compound & symmetry & functional & remark & magnetic moment [μB/formula unit] \\
\hline
orthorhombic RuCoCuAl3 & Amm2, orthorhombic & AM05 & - & 0.31 \\
Ta5RuB4 & Pmmn & DFT (PBE) & - & 0.00 \\
Fe2Pd5Ni2Si & P4/mmm & OFR2 & another spin order may be lower & 8.67 \\
cubic Mn3ZnC & Pm-3m, cubic & DFT (PBEsol) & doubtful: two programs disagree under PBEsol & 5.46 \\
hexagonal HfTiN2 & P-6m2, hexagonal & r2SCAN meta-GGA & another spin order may be lower & 0.70 \\
orthorhombic K2V2Mo2SiO12 & P212121, orthorhombic & r2SCAN+rVV10 & - & 0.00 \\
orthorhombic Hf3CN2 & Immm, orthorhombic & r2SCAN meta-GGA & - & 0.00 \\
AgMnTeO6 & C2 & r2SCAN+U & the magnetic order is undecided & 0.00 \\
TiVHf2S8 & P-3m1 & r2SCAN meta-GGA & another spin order may be lower & 1.00 \\
V4Mn4Co & I4/mmm & r2SCAN meta-GGA & doubtful; another spin order may be lower & 5.66 \\
EuH2 & Pnma & BEEF-vdW & - & 7.00 \\
tetragonal Be2B2O3 & I41/amd, tetragonal & r2SCAN meta-GGA & - & 0.00 \\
B1 magnesium telluride & - & r2SCAN meta-GGA & - & 0.00 \\
hexagonal NbNiOs & P63/mmc, hexagonal & r2SCAN+rVV10 & - & 0.00 \\
hexagonal TaSeI & P63mc, hexagonal & r2SCAN+rVV10 & - & 0.00 \\
tetragonal Ti4MoC4 & I4/m, tetragonal & r2SCAN meta-GGA & - & 0.00 \\
KGd2CuS4 & Cmcm & r2SCAN meta-GGA & - & 0.00 \\
tetragonal Pb2AsVO6 & P4/mmm, tetragonal & r2SCAN meta-GGA & another spin order may be lower & 1.21 \\
hexagonal Rb3VF8 & P63mc, hexagonal & PBE+U & - & 0.00 \\
orthorhombic TaPt2 & Cmcm, orthorhombic & r2SCAN meta-GGA & - & 0.00 \\
hexagonal Y2Pt3Zn & P63/mmc, hexagonal & r2SCAN meta-GGA & - & 0.00 \\
MgNiFeSnSe4 & Pmmm & r2SCAN+rVV10 & - & 0.28 \\
Sc3InO6 & Pcca & HSE06 hybrid DFT & - & 0.00 \\
Sr2GdCu3O7 & Pmmm & r2SCAN+U & - & 0.00 \\